Simulation summary

compound  space group  theory  average QTAIM atomic volume of V [Å³]  average QTAIM atomic volume of Co [Å³]  average QTAIM atomic volume of Ni [Å³]  average QTAIM atomic volume of Ga [Å³]
VCoNiGa  I-4m2, #119  r²SCAN  9.8  12.7  13.0  12.5